VF3 (space group Pm-3m) was studied in r2SCAN meta-GGA, where its volume of the conventional unit cell (4 atoms) equals 56.84 Å³ and its volume per atom equals 14.21 Å³.